Calculated properties

HSE predicts that In<sub>4</sub>GeS<sub>3</sub>(100) (I4/mmm) (11.2-Å-thick slab) has a theoretical electronic band gap of 0.00 eV. PET-OMat-S (machine-learned potential) predicts that V3Ru2 (P4/mmm) has a volume per atom of 13.5 Å^3/atom. r2SCAN with HSE06 band edges gives Sr vacancy in Sr6SnO8 (Fm-3m) (in the growth that favours it most) a formation energy in the +2 charge state with the Fermi level at the valence band maximum of 2.68 eV, a formation energy in the +1 charge state with the Fermi level at the valence band maximum of 3.21 eV, a formation energy in the -1 charge state with the Fermi level at the valence band maximum of 4.41 eV and a formation energy in the -2 charge state with the Fermi level at the valence band maximum of 6.06 eV. r²SCAN predicts that VNiIr<sub>2</sub> (R-3m) has a worst-axis ρ<sub>0λ</sub> of 16.7 ×10⁻¹⁶ Ω m² and a degree of transport spin polarisation of 10 %. SG4 predicts that Rb<sub>2</sub>BaSiSe<sub>4</sub> (I-42m) has a minimum optical phonon frequency ω<sub>min</sub> at the Γ point (imaginary modes negative) of -29.33 1/cm, a ⟨ε<sub>∞</sub>⟩ of 4.281, an isotropically averaged refractive index n(λ → ∞) of 2.069 and a refractive index difference n<sub>e</sub> − n<sub>o</sub> of 0.111. r²SCAN predicts that Mn3Fe (Pm-3n) has a maximum local moment m<sub>max</sub> of 3.29 μ_B, a saturation magnetization of 0.00 T, a spin polarization ratio at the Fermi energy (absolute value) of 0.00 % and a FM stabilisation energy against the most favourable competing order of -233 meV per magnetic atom. r²SCAN gives InAu<sub>2</sub>AsS<sub>4</sub> (P1) (under 6 GPa) (remark: doubtful) a static dielectric constant ε<sub>0</sub> of 16.7. r²SCAN predicts that hexagonal ditantalum nitride (P-31m) has a current spin polarization P (majority minus minority) of 0.00 %, a smallest principal value of the plasma frequency tensor of 3.25 eV, a largest principal plasma frequency of 5.17 eV, a resistivity–mean free path product of 16.7 10⁻¹⁶ Ω m², a ρλ along the best axis of 10.3 10⁻¹⁶ Ω m² and a resistivity–mean free path product along the least favorable axis of 24.1 10⁻¹⁶ Ω m². r²SCAN gives CaCeN<sub>2</sub> (I4<sub>1</sub>/amd) an effective mass of electrons of 16.00 mₑ. r2SCAN+U predicts that ZnMnO(AsO<sub>4</sub>) (Pnma) has an electric field gradient V<sub>zz</sub> at Zn of -9.33 ×10²¹ V/m², a zinc electric field gradient (EFG) asymmetry parameter of 0.80, a magnitude of the Zn quadrupole coupling constant of 27.5 MHz, a highest Zn NQR frequency of 7.53 MHz, an electric field gradient V<sub>zz</sub> at Mn of -1.72 ×10²¹ V/m² and a manganese electric field gradient (EFG) asymmetry parameter of 1. r2SCAN+rVV10 gives Pt3RhTe8 (C2/m) a plasma frequency of 3.61 eV, a square root of the mean-square Fermi velocity of 8.16 ×10⁵ m/s, a bulk resistivity × electron mean free path of 33.4 ×10⁻¹⁶ Ω m², a plasma frequency along the direction where it is lowest of 2.96 eV, a largest intraband plasma frequency of 3.90 eV and a product of resistivity and electron mean free path along the most favourable axis of 29.1 ×10⁻¹⁶ Ω m². r2SCAN+rVV10 predicts that TlSrHoCl<sub>6</sub> (P-31c) (remark: 4f levels left out) has a hull distance of 54 meV atom⁻¹, a crystal density of 3.83 g/cm3 and a formation energy E<sub>f</sub> calculated with spin–orbit coupling (SOC) of -2.398 eV/atom. r²SCAN predicts that YFeNi4 (Cmmm) has a N(E<sub>F</sub>) of 0.49 per eV per atom. r²SCAN predicts that HfTiInC (P63mc) has a reflectivity (450 nm) of 47 %, a reflectivity (550 nm) of 52 %, a reflectivity (633 nm) of 51 % and a reflectivity (650 nm) of 50 %. r²SCAN predicts that BaIn<sub>3</sub>Al (I4mm) has an elastic constant C<sub>11</sub> of 66.4 GPa, an elastic constant C<sub>12</sub> of 33.3 GPa, an elastic constant C<sub>13</sub> of 27.9 GPa, an elastic constant C<sub>33</sub> of 86.7 GPa, an elastic constant C<sub>44</sub> of 28.4 GPa and an elastic constant C<sub>66</sub> of 25.7 GPa. r2SCAN+rVV10 predicts that monoclinic strontium aluminate has a ΔE<sub>f</sub> of -3.36 eV/atom. As measured, it has a formation enthalpy of -2340.5 kJ/mol (298 K). HSE06 + SOC predicts that Cu3AuS2 (P1) has a S (undoped, 600 K) of -154 μV/K and a S (undoped, 900 K) of -167 μV/K. r²SCAN gives Ti8C5 (R-3m) a lowest principal value of ρ<sub>e</sub>-ph at room temperature from the r2SCAN functional of 40.79 uOhm cm. HSE gives NaCaIrH<sub>6</sub>(110) (F-43m) (2 H termination above NaCaIrH<sub>2</sub>, from the bulk band edges) a surface IP of 7.05 eV. r²SCAN predicts that FeCuP (P4/nmm) has a σ<sub>abs</sub>/V for a small spherical nanoparticle in water at λ = 400–700 nm of 15 μm²/μm³ and a σ<sub>abs</sub>/V for a small spherical nanoparticle in water at λ = 700–1350 nm of 3.8 μm²/μm³. r2SCAN+rVV10 shifted to the HSE06 gap gives FrHoCdSe<sub>3</sub> (Cmcm) a n<sub>∞</sub> of 2.33, an optical dielectric constant of 5.42, a n(589 nm) of 2.47, a birefringence in the long-wavelength limit of 0.121, a 589 nm birefringence of 0.157 and a V-number of 12. r²SCAN predicts that Hf<sub>2</sub>TiN<sub>3</sub> (Immm) has an elastic constant C<sub>11</sub> of 483 GPa, an elastic constant C<sub>12</sub> of 116 GPa, an elastic constant C<sub>13</sub> of 166 GPa, an elastic constant C<sub>22</sub> of 595 GPa, an elastic constant C<sub>23</sub> of 127 GPa and an elastic constant C<sub>33</sub> of 459 GPa. PBEsol+DMFT gives RbVBr<sub>6</sub> (C2/m) a maximum long-time d-shell magnetic moment in the paramagnetic phase of 0.160 μ_B and a largest instantaneous d-shell moment m<sub>inst</sub> of 1.667 μ_B. r²SCAN gives CaScZn17 (R3m) an Im ε<sub>inter</sub> at ħω = 0.5 eV of 155, an Im ε<sub>inter</sub> at ħω = 0.75 eV of 79, an Im ε<sub>inter</sub> at ħω = 1 eV of 40, an Im ε<sub>inter</sub> at ħω = 1.25 eV of 29, an Im ε<sub>inter</sub> at ħω = 1.5 eV of 29 and an Im ε<sub>inter</sub> at ħω = 2 eV of 27. r2SCAN shifted to the HSE06 gap predicts that Ba<sub>3</sub>Tb<sub>2</sub>IrO<sub>9</sub> (P-3m1) has a n<sub>∞</sub> of 2.26, an optical dielectric constant of 5.10, a n(589 nm) of 2.69, a birefringence in the long-wavelength limit of 0.065, a 589 nm birefringence of 0.404 and an energy at which direct absorption first reaches 1 per micrometre of 2.19 eV. r²SCAN predicts that ordered Ta<sub>0.2</sub>Nb<sub>0.8</sub>Mo (P4/mmm) has a first-neighbor distance r(Nb–Mo) of 2.78 Å and a first-neighbor distance r(Ta–Mo) of 2.79 Å. r²SCAN gives the (11-1) surface of Na4SnO3 (Cc) a specific surface energy of 0.49 J/m^2. r²SCAN gives Sc<sub>6</sub>RhTe<sub>2</sub> (P-62m) a net spin magnetisation including spin-orbit coupling of 0.98 μB per formula unit. r2SCAN+rVV10 and r2SCAN gives Bi4Te3Se3 (Cm) a largest longitudinal component of the piezoelectric stress tensor in any direction of 0.20 C/m2, a highest longitudinal piezoelectric charge constant d of 7.0 pC/N, a largest shear piezoelectric strain coefficient of 12.1 pC/N, an absolute hydrostatic piezoelectric constant d<sub>h</sub> of 5.7 pC/N, a maximum longitudinal piezoelectric voltage coefficient of 43.1 mV m/N and a largest squared electromechanical coupling coefficient for thickness vibration of 0.8 %. r2SCANh predicts that Cu<sub>2</sub>SiSe<sub>3</sub> (Cc) has a theoretical electronic band gap of 1.40 eV. r2SCAN+rVV10 predicts that AlNbO<sub>4</sub>(20-1) on a trigonal La<sub>2</sub>O<sub>3</sub>(01-11) substrate has a work of separation (WoS) of 0.88 J/m^2, a smallest cross-interface atomic separation of 2.00 Å and an interface dipole of 1.10 eV. HSE predicts that Ga<sub>2</sub>Ge<sub>2</sub>O<sub>7</sub> (C2/c) has a theoretical min. direct gap of 4.79 eV and a theoretical fundamental gap including spin–orbit effects of 4.79 eV.